First-principles data

| Formula | Symmetry | experiment | Method | Result |
|---|---|---|---|---|
| AcCrMoO6 | P312, No. 149 | - | r2SCAN+U | electron effective mass in the ab plane 3.4 mₑ; effective electron mass in the c direction 1.7 mₑ |
| B6Yb | Pm-3m, No. 221 | bulk modulus = 166 GPa (single crystal, 200 K, ultrasonic) | DFT (r2SCAN) | compression modulus 161 GPa |